DFT results

| crystal | space group | system | functional | remark | result | experimental value |
|---|---|---|---|---|---|---|
| ZnV<sub>3</sub>O<sub>7</sub> | Pnma, no. 62 | - | harmonic phonons in HSE06 (with PBEsol+U's Born charges) | - | HSE06 rms displacement of O along one axis at 298 K 0.095 angstrom; average O phonon frequency (HSE06) 459 cm-1 | - |
| Ni<sub>3</sub>B | Pnma, no. 62 | - | r2SCAN meta-GGA | - | optical dielectric constant (real part, 633 nm) -8.6; imaginary part of the dielectric function at 633 nm 20 | - |
| Zr4IrC2 | Cmcm | - | r2SCAN meta-GGA | - | N(E<sub>F</sub>) including spin-orbit coupling 0.35 per eV per atom; binding energy per atom relative to free atoms (SOC included) 7.15 eV/atom | - |
| Cs4PtO4 | C2/m | - | SevenNet-0 (machine-learned potential) | - | frequency of the lowest Γ-point optical mode (negative values denote imaginary frequencies) 52.19 cm-1 | - |
| TaSbO4 | Pna21 | - | HSE06 hybrid DFT | - | magnetization M 0.0 Bohr magnetons per atom | - |
| rutile SnO<sub>2</sub> | P4<sub>2</sub>/mnm, no. 136 | indium–indium complex (In<sub>Sn</sub>–In<sub>Sn</sub>) | PBE0 | - | association energy (isolated defects minus complex) for In<sub>Sn</sub><sup>0</sup> + In<sub>Sn</sub><sup>+</sup> ⇌ (In<sub>Sn</sub>–In<sub>Sn</sub>)<sup>+</sup> 0.26 eV; association energy (isolated defects minus complex) for In<sub>Sn</sub><sup>0</sup> + In<sub>Sn</sub><sup>0</sup> ⇌ (In<sub>Sn</sub>–In<sub>Sn</sub>)<sup>0</sup> 0.32 eV; association energy (isolated defects minus complex) for In<sub>Sn</sub><sup>-</sup> + In<sub>Sn</sub><sup>0</sup> ⇌ (In<sub>Sn</sub>–In<sub>Sn</sub>)<sup>-</sup> 0.24 eV; association energy (isolated defects minus complex) for In<sub>Sn</sub><sup>-</sup> + In<sub>Sn</sub><sup>-</sup> ⇌ (In<sub>Sn</sub>–In<sub>Sn</sub>)<sup>2-</sup> -0.39 eV | - |
| HgCd<sub>2</sub>Te<sub>3</sub> | Cc, no. 9 | - | r²SCAN + spin-orbit coupling | The undoped crystal's own electrons and holes change the coefficient by 10 μV/K or more up to 10¹⁸ per cm³ at 600 K and up to 10¹⁹ at 900 K, and the second set's often at heavier doping and lower temperature too. Those values, of which some even have their sign reversed, hang on the gap, and on giving electrons and holes the same relaxation time. r2SCAN usually makes a gap too narrow. HSE06 gives these bands a gap of 0.72 eV | thermoelectric power of the undoped crystal at 300 K with density-of-states scattering -607 μV K⁻¹; thermoelectric power of the undoped crystal at 600 K with density-of-states scattering -290 μV K⁻¹; thermoelectric power of the undoped crystal at 900 K with density-of-states scattering -190 μV K⁻¹ | - |
| cubic NiSe<sub>2</sub> | - | - | r2SCAN meta-GGA | - | bulk/shear modulus ratio 1.39; longitudinal sound velocity v<sub>L</sub> 4.79 km/s; transverse wave speed c<sub>T</sub> 2.90 km/s; average sound velocity 3.21 km/s; Debye temp. 362 K; κ<sub>min</sub> 0.85 W/m-K | Debye temperature 297 K (calorimetric, near 0 K, from T^3 law) |